Computed values

orthorhombic cesium gadolinium fluoride (CsGd2F7) in #65, Mössbauer hyperfine parameters of 155Gd by r2SCAN → gadolinium isomer shift δIS (rel. to source in SmPd3 matrix) 0.59 mm/s, gadolinium nuclear quadrupole coupling e²Qq 2.98 mm/s, EFG tensor eigenvalue Vzz for Gd 6.77 ×10²¹ V/m², quadrupole asymmetry parameter for gadolinium 0.41
orthorhombic GdIn intermetallic in #47, Mössbauer hyperfine parameters of 155Gd by r2SCAN → gadolinium isomer shift δIS (rel. to source in SmPd3 matrix) 0.39 mm/s, gadolinium nuclear quadrupole coupling e²Qq 0.44 mm/s, EFG tensor eigenvalue Vzz for Gd 1.00 ×10²¹ V/m², quadrupole asymmetry parameter for gadolinium 0.96